r2SCAN meta-GGA run on monoclinic Ga2 In2 Mg3 (space group C2/m, #12) finished: width of the photon-energy range with hyperbolic dispersion = 0.00 eV, absorptive part ε2 of the interband dielectric function averaged from 800 to 2500 nm = 92
r2SCAN meta-GGA run on orthorhombic Ag1 La2 Rh1 Zn4 (space group Amm2, #38) finished: width of the photon-energy range with hyperbolic dispersion = 0.00 eV, absorptive part ε2 of the interband dielectric function averaged from 800 to 2500 nm = 38
r2SCAN meta-GGA run on rhombohedral Ni2 Pt1 Sr1 (space group R-3m, #166) finished: width of the photon-energy range with hyperbolic dispersion = 0.21 eV, absorptive part ε2 of the interband dielectric function averaged from 800 to 2500 nm = 36
r2SCAN meta-GGA run on orthorhombic Ag3 Ga2 Zn1 (space group Pmmn, #59) finished: width of the photon-energy range with hyperbolic dispersion = 0.00 eV, absorptive part ε2 of the interband dielectric function averaged from 800 to 2500 nm = 52
r2SCAN meta-GGA run on tetragonal Cu1 Rh3 Sb4 Sr2 (space group P-4m2, #115) finished: width of the photon-energy range with hyperbolic dispersion = 0.00 eV, absorptive part ε2 of the interband dielectric function averaged from 800 to 2500 nm = 28
r2SCAN meta-GGA run on orthorhombic Nb4 Ru1 Ti4 (space group Fmmm, #69) finished: width of the photon-energy range with hyperbolic dispersion = 0.00 eV, absorptive part ε2 of the interband dielectric function averaged from 800 to 2500 nm = 62
r2SCAN meta-GGA run on tetragonal Al1 Ga1 Pd1 (space group I4mm, #107) finished: width of the photon-energy range with hyperbolic dispersion = 0.23 eV, absorptive part ε2 of the interband dielectric function averaged from 800 to 2500 nm = 15
r2SCAN meta-GGA run on orthorhombic N2 Pt1 Rh1 Sr2 (space group Pmmm, #47) finished: width of the photon-energy range with hyperbolic dispersion = 1.26 eV, absorptive part ε2 of the interband dielectric function averaged from 800 to 2500 nm = 9.2
r2SCAN meta-GGA run on monoclinic Ag1 La1 Zn1 (space group C2/m, #12) finished: width of the photon-energy range with hyperbolic dispersion = 0.00 eV, absorptive part ε2 of the interband dielectric function averaged from 800 to 2500 nm = 47
r2SCAN meta-GGA run on CaPtCuGa2 (space group P4/nmm) finished: width of the photon-energy range with hyperbolic dispersion = 0.00 eV, absorptive part ε2 of the interband dielectric function averaged from 800 to 2500 nm = 45
r2SCAN meta-GGA run on monoclinic C1 Hf1 Zr1 (space group C2/m, #12) finished: width of the photon-energy range with hyperbolic dispersion = 0.00 eV, absorptive part ε2 of the interband dielectric function averaged from 800 to 2500 nm = 25
r2SCAN meta-GGA run on orthorhombic Ag1 Pt1 Sr3 (space group Cmmm, #65) finished: width of the photon-energy range with hyperbolic dispersion = 0.00 eV, absorptive part ε2 of the interband dielectric function averaged from 800 to 2500 nm = 30
r2SCAN meta-GGA run on hexagonal Ca1 Pt5 (space group P6/mmm, #191) finished: width of the photon-energy range with hyperbolic dispersion = 0.00 eV, absorptive part ε2 of the interband dielectric function averaged from 800 to 2500 nm = 55
r2SCAN meta-GGA run on tetragonal Ca2 Ge4 Mg1 Pd3 (space group P-4m2, #115) finished: width of the photon-energy range with hyperbolic dispersion = 0.00 eV, absorptive part ε2 of the interband dielectric function averaged from 800 to 2500 nm = 32
r2SCAN meta-GGA run on orthorhombic Ga4 In3 Sn1 (space group Pmmn, #59) finished: width of the photon-energy range with hyperbolic dispersion = 0.00 eV, absorptive part ε2 of the interband dielectric function averaged from 800 to 2500 nm = 103
r2SCAN meta-GGA run on hexagonal Ga2 Ni3 Y1 (space group P-62m, #189) finished: width of the photon-energy range with hyperbolic dispersion = 0.00 eV, absorptive part ε2 of the interband dielectric function averaged from 800 to 2500 nm = 42